Simulation summary

BaTb2MgO5 (space group Pnma) by r2SCAN (remark: 4f moments left out) → net magnetic moment 0.00 μB per formula unit
Sn4TeS3 (space group Pm) by r2SCAN → magnetic moment 0.00 μB per formula unit
Sr2MgNi16 (space group R3m) by r2SCAN → total spin moment per formula unit 8.64 μB
BaO2H2(O2) (space group P-1) by r2SCAN → magnetic moment 0.00 μB/formula unit
Na2NpO3 (space group C2/m) by r2SCAN → total magnetic moment per formula unit 0.00 μB
SrCaP2 (space group P-62m) by r2SCAN → net magnetic moment 0.00 μB per formula unit
MnNi6Ga (space group P-6m2) by WC (remark: another spin order may be lower) → magnetic moment 5.18 μB/formula unit
CaCuV4O12 (space group P-1) by LDA → net moment per formula unit 0.00 μB
CuHg2As2O8 (space group P-1) by LDA → net moment 0.00 μB/formula unit
Ba3CoO4F (space group I4/mcm) by PBE+U → magnetic moment per formula unit 0.00 μB
CuSeO4 (space group Cmcm) by RPBE (remark: other calculations of this phase find no net moment) → total spin moment 1.00 μB per formula unit
LuOsPd (space group P3m1) by r2SCAN → magnetic moment per formula unit 0.00 μB
AuGe (space group Cmmm) by r2SCAN → total magnetic moment 0.00 μB per formula unit
Lu2IrCo (space group P4/mmm) by N12 → magnetic moment 0.36 μB/formula unit
Li3GdSi2 (space group P-3m1) by r2SCAN → magnetic moment 0.00 μB per formula unit
Ba7Cd2Zn4Hf4O21 (space group C2/m) by r2SCAN → net moment 0.00 μB/formula unit